Computed values

tetragonal ruthenium cobalt silicide RuCoSi₂ (#123) was studied in DFT (r2SCAN), where its volume of the conventional unit cell (4 atoms) equals 45.71 Å³.
Within DFT-PBE, tetragonal intermetallic TaAgCo₂ (#123) is found to have a unit cell volume (Z = 1) of 54.76 Å³.
Within SevenNet-l3i5 (machine-learned potential), monoclinic calcium zirconium oxide Ca₂Zr₃O₈ (#12) is found to have a volume of the unit cell of 383.7 Å³ and a number of formula units Z of 2.
monoclinic K₃SiTe₃ (#12) was studied in DFT (r2SCAN), where its volume of the unit cell (Z = 4) equals 1058 Å³ and its volume per atom equals 37.80 Å³.
Within hybrid DFT (HSE06), HfNb3Se6 (R-3) is found to have a volume of the unit cell (hexagonal axes, 60 atoms) of 1431 Å³.
tetragonal intermetallic Fe₃CoNi (#99) was studied in DFT-PBEsol, where its volume of the unit cell equals 107.4 Å³, its number of atoms in the cell equals 10 and its volume per atom equals 10.74 Å³.
rhombohedral scandium tantalum oxide ScTaO₂ (#160) was studied in DFT (r2SCAN), where its unit cell volume (hexagonal axes, Z = 3) equals 136.3 Å³.
trigonal AsGa₂Sb (#156) was studied in SCAN, where its cell volume (4 atoms) equals 102.4 Å³ and its volume per atom equals 25.61 Å³.
monoclinic CuP₂ (copper diphosphide) (#14) was studied in hybrid DFT (HSE06), where its cell volume (12 atoms) equals 200.0 Å³.
hexagonal zirconium ruthenium boride ZrRu₃B₂ (#191) was studied in DFT (r2SCAN), where its volume of the unit cell (Z = 1) equals 75.42 Å³.
Within hybrid DFT (HSE06), orthorhombic Ge₇O₁₆Zr (#71) is found to have a unit cell volume (48 atoms) of 467.5 Å³.
rhombohedral Hg₂Mg₂S₃Se (#160) was studied in DFT (r2SCAN), where its unit cell volume (hexagonal axes) equals 605.1 Å³, its number of formula units Z equals 3 and its volume per atom equals 25.21 Å³.